DFT results

[r²SCAN] CuSiAsS [R3m]: highest polar longitudinal optical phonon frequency = 577 cm-1
[r²SCAN] Ca2IrBiN [P4/mmm]: N(EF) with SOC = 0.47 per eV per atom
[HSEsol] In2CuMnS4 [Amm2]: magnetic moment = 0.53 μB per atom
[r²SCAN] Ca3Rh4P4 [I-43m]: 3d-projected local density of states at the Fermi level per eV per calcium atom = 0.33, 4d-projected local density of states at the Fermi level per eV per rhodium atom = 0.79, 3p-projected local density of states at the Fermi level per eV per phosphorus atom = 0.49
[r2SCAN+rVV10] C5H6O6U [P21/c]: hole mass along the b-axis = 9.6 m₀, hole mass along an axis tilted 11° from [101] = 28 m₀
[AM05] Tl3BO3 (thallium(I) orthoborate) [P63/m]: calculated smallest direct gap = 1.631 eV
[r²SCAN] CuHg2F8 [C2/m]: g(EF) = 0.19 per eV per atom
[r²SCAN] NbMn4Pt [F-43m]: lightness (L*) = 82, CIELAB red-green coordinate a* = 1, b* = 4, chroma C* = 4
[HSE06] K3O4Br [I4/mmm]: E_form = -0.79 eV atom⁻¹
[r²SCAN] hexagonal BaAl2O4 [P63]: modulus of rigidity (G) = 42 GPa, elastic modulus = 109 GPa
[PET-OMat-S (machine-learned potential)] CaLaNi2Si4 [Amm2]: lowest zone-centre optic mode frequency (negative when imaginary) = 102.9 cm-1
[GW (G0W0 from HSE06)] ordered RbPt2Se0.5S2.5 [Cm]: calculated smallest direct gap = 2.512 eV